First-principles data

HSE06+SOC run on In0.125Al0.75Ga0.125As/In0.25Al0.75As0.75P0.25 on GaAs(001) finished: electron barrier from the first layer into the second = -0.0419 eV, hole barrier from the first layer into the second = 0.0822 eV, theoretical first layer's gap = 1.87 eV, theoretical second layer's gap = 1.91 eV
HSE06+SOC run on GaAs0.875P0.125/Al0.3125Ga0.6875As on GaAs(110) finished: electron barrier from the first layer into the second = 0.194 eV, hole barrier from the first layer into the second = 0.139 eV, theoretical first layer's gap = 1.39 eV, theoretical second layer's gap = 1.72 eV
HSE06+SOC run on ZnSe0.3125Te0.6875/Hg0.625Zn0.375Se on Cd0.125Mg0.875Se(110) finished: electron barrier from the first layer into the second = -1.547 eV, hole barrier from the first layer into the second = 0.233 eV, theoretical first layer's gap = 1.850 eV, theoretical second layer's gap = 0.536 eV
HSE06+SOC run on SiGe (Ge content 81.25%)/Ge interface, pseudomorphic on Ge(110) finished: electron barrier from the first layer into the second = 0.040 eV, hole barrier from the first layer into the second = -0.128 eV, theoretical first layer's gap = 0.804 eV, theoretical second layer's gap = 0.716 eV
HSE06+SOC run on In0.3125Al0.5625Ga0.125P/In0.4375Ga0.5625As0.9375P0.0625 interface, pseudomorphic on GaAs(110) finished: electron barrier from the first layer into the second = -0.365 eV, hole barrier from the first layer into the second = -0.909 eV, theoretical first layer's gap = 2.170 eV, theoretical second layer's gap = 0.895 eV
a dielectric-dependent hybrid+SOC run on β-(Al0.25Ga0.75)2O3/β-(Al0.375Ga0.625)2O3 interface, pseudomorphic on β-(Al0.25Ga0.75)2O3(−201) finished: electron barrier from the first layer into the second = 0.244 eV, theoretical first layer's gap = 5.554 eV, theoretical second layer's gap = 5.886 eV
HSE06+SOC run on Ge/ZnCdSe (Zn content 75%) interface, pseudomorphic on GaAs(110) (remark: this method failed a lab check: barrier for electrons) finished: electron barrier from the first layer into the second = -0.133 eV
HSE06+SOC run on InGaAs (In content 31.25%)/In0.0625Al0.625Ga0.3125As0.8125Sb0.1875 interface, pseudomorphic on In0.25Al0.75As(001) finished: electron barrier from the first layer into the second = 0.776 eV, hole barrier from the first layer into the second = 0.110 eV, theoretical first layer's gap = 0.801 eV, theoretical second layer's gap = 1.69 eV
HSE06+SOC run on In0.4375Al0.25Ga0.3125As0.875P0.125/InAlP (In content 87.5%) interface, pseudomorphic on GaAs(110) finished: electron barrier from the first layer into the second = 0.0427 eV, hole barrier from the first layer into the second = 0.327 eV, theoretical first layer's gap = 1.32 eV, theoretical second layer's gap = 1.69 eV
a dielectric-dependent hybrid+SOC run on β-Ga2O3/β-Al0.5In0.25Ga1.25O3 on β-Al0.5In0.25Ga1.25O3(001) finished: electron barrier from the first layer into the second = 0.203 eV, theoretical first layer's gap = 4.972 eV, theoretical second layer's gap = 5.105 eV
HSE06+SOC run on InGaP (In content 18.75%)/In0.1875Al0.8125As0.5625P0.4375 interface, pseudomorphic on In0.1875Ga0.8125P(001) finished: electron barrier from the first layer into the second = -0.405 eV, hole barrier from the first layer into the second = 0.024 eV, theoretical first layer's gap = 2.201 eV, theoretical second layer's gap = 1.820 eV
HSE06+SOC run on GaP/AlAsP (P content 18.75%) interface, pseudomorphic on GaP(001) finished: electron barrier from the first layer into the second = -0.531 eV, hole barrier from the first layer into the second = -0.003 eV, theoretical first layer's gap = 2.218 eV, theoretical second layer's gap = 1.685 eV